{"formula": "In3BSbAs3", "sg": "Amm2, no. 38", "xc": "PET-OMat-S (machine-learned potential)", "lowest optical phonon frequency at Γ (imaginary shown as negative) [cm-1]": 39.18}
{"formula": "Ge2STe", "sg": "R3m, no. 160", "xc": "rVV10", "lowest optical phonon frequency at Γ (imaginary shown as negative) [cm-1]": 58.72}
{"formula": "hexagonal MgCsCl3", "xc": "vdW-DF3-opt1", "lowest optical phonon frequency at Γ (imaginary shown as negative) [cm-1]": 39.70}
{"formula": "Pt5Ag3", "sg": "Amm2, no. 38", "case": "in the unit cell of Ag3Au5", "xc": "r2SCAN meta-GGA", "lowest optical phonon frequency at Γ (imaginary shown as negative) [cm-1]": 28.67}
{"formula": "LuNa3Cl6", "sg": "R3, no. 146", "xc": "PET-MAD-S 1.6+D3(BJ) (machine-learned potential)", "lowest optical phonon frequency at Γ (imaginary shown as negative) [cm-1]": 78.66}
{"formula": "RhKS2", "sg": "R3m, no. 160", "xc": "BEEF-vdW", "lowest optical phonon frequency at Γ (imaginary shown as negative) [cm-1]": 102.2}
{"formula": "IrCrTa2", "sg": "P4/mmm, no. 123", "case": "(001)-plane biaxial strain: -2.4%", "xc": "r2SCAN meta-GGA", "lowest optical phonon frequency at Γ (imaginary shown as negative) [cm-1]": 111.1}
{"formula": "CdAuNi2", "sg": "P4/mmm, no. 123", "case": "+0.5% [100] uniaxial strain", "xc": "BEEF-vdW", "lowest optical phonon frequency at Γ (imaginary shown as negative) [cm-1]": 72.52}